Compound  Space group  Functional  Result
Hg2AlF5·2H2O  #108  r2SCAN+rVV10  unit cell volume 617.1 Å³; number of atoms in the cell 56
AuCuNi5Ir  #71  SevenNet-l3i5 (machine-learned potential)  unit cell volume (Z = 2) 197.5 Å³; volume per atom 12.35 Å³
Li4Ir3F  P63/mmc  r2SCAN+rVV10  cell volume 188.0 Å³; number of atoms in the cell 16
Tb2CoGa8  P4/mmm  r2SCAN meta-GGA  volume of the conventional unit cell (Z = 1) 195.0 Å³; volume per atom 17.73 Å³
magnesium metavanadate (MgV2O6)  #12  DFT (PBEsol)  unit cell volume 236.8 Å³; number of atoms in the cell 18
ScSe  F-43m  PBE+D3(BJ)  unit cell volume 213.5 Å³; number of formula units Z 4; volume per atom 26.69 Å³
V3CaO5  #11  r2SCAN+U  conventional cell volume (18 atoms) 189.9 Å³
Sc2Sr3O5S  #123  r2SCAN meta-GGA  unit cell volume 178.7 Å³; number of atoms in the cell 11